First-principles data

At the r²SCAN+rVV10 level, Sr3TeSe2 (space group P-3m1) shows a m*_DOS (electrons) of 0.96 mₑ, a conduction-band effective DOS at 300 K of 2.4e+19 cm^-3, a spacing of the two lowest CBs of 1.47 eV, an effective hole mass of 0.87 mₑ, a valence band DOS mass of 1.4 mₑ and a VB effective density of states at 300 K of 4.2e+19 cm^-3.